{"formula": "rhombohedral ScGa2Al2N5", "sg": "R3m", "case": "ε_biax = -0.5% in the (0001) plane", "xc": "PET-OMat-S (machine-learned potential)", "min. optical phonon freq. at Γ (imag. as negative) [cm-1]": 71.04}
{"formula": "BaGeF6(10-10) grown on Ag2BaSnS4(001)", "xc": "r2SCAN+rVV10", "work of separation [J m-2]": 0.489, "shortest interatomic distance across the interface [angstrom]": 2.71, "interface dipole Δ [eV]": -0.334}
{"formula": "MoSi2-type Au2Al", "case": "+1% equibiaxial strain in (001), other strain components zero", "xc": "HSE06 hybrid DFT", "min. optical phonon freq. at Γ (imag. as negative) [cm-1]": 82.35}
{"formula": "hexagonal Na2MgSn", "sg": "P63/mmc", "xc": "HSE06 hybrid DFT", "ion-clamped dielectric constant": 15.2, "refractive index": 3.89, "birefringence δ": 0.788, "sub-bandgap reflectance": 0.350, "electronic polarizability α_e [Å³ per formula unit]": 21.7}
{"formula": "NaCu3V4O12", "sg": "Im-3", "xc": "r2SCAN meta-GGA", "PDOS(E_F) of copper 3d orbitals per eV per atom of Cu": 0.27, "PDOS(E_F) of vanadium 3d orbitals per eV per atom of V": 0.76, "PDOS(E_F) of oxygen 2p orbitals per eV per atom of O": 0.068}
{"formula": "orthorhombic Ca4MgS5", "sg": "Immm", "xc": "r2SCAN meta-GGA", "C44 [GPa]": 37.7, "C55 [GPa]": 51.3, "C66 [GPa]": 38.1}
{"formula": "orthorhombic CaAgZn", "sg": "Ima2", "xc": "r2SCAN meta-GGA", "L* (CIELAB colour)": 87, "a* value": -3, "b* coordinate in CIELAB colour space": 6, "C* (CIELAB color)": 7}
{"formula": "orthorhombic Sr2In3", "sg": "Cmce", "xc": "r2SCAN meta-GGA", "interband imaginary permittivity ε″ at 3 eV": 8.4, "interband imaginary permittivity ε″ at 5 eV": 4.1}
{"formula": "cubic HfMoMn4", "sg": "F-43m", "xc": "r2SCAN meta-GGA", "shear modulus [GPa]": 83.4, "E-modulus [GPa]": 200, "Poisson ratio": 0.20, "ρ_calc [g/cm3]": 9.20, "incompressibility K [GPa]": 110, "elastic anisotropy (universal index)": 0.01}
{"formula": "monoclinic BaBiZnF7", "sg": "P21/c", "xc": "r2SCAN meta-GGA", "energy above the convex hull [meV atom⁻¹]": 31, "cohesive energy E_c [eV per atom]": 4.27, "ρ_calc [g/cm3]": 6.12, "formation enthalpy with spin-orbit coupling [eV per atom]": -3.016}
{"formula": "Cu(IO3)2", "sg": "P21", "xc": "r2SCAN and HSE06", "largest longitudinal component of the piezoelectric stress tensor in any direction [C/m2]": 1.35, "maximum longitudinal piezoelectric strain coefficient [pC/N]": 45.6, "highest piezoelectric d constant for shear deformation [pC/N]": 40.8, "hydrostatic piezoelectric strain coefficient (magnitude) [pC/N]": 37.0, "highest longitudinal piezoelectric coefficient g [mV m/N]": 438, "maximum thickness-mode electromechanical coupling coefficient k_t² [%]": 42.1}
{"formula": "monoclinic La2CoRu", "sg": "P21/m", "xc": "r2SCAN meta-GGA", "Ru NQCC (absolute value) [MHz]": 79.2, "highest NQR transition frequency for Ru [MHz]": 21.3}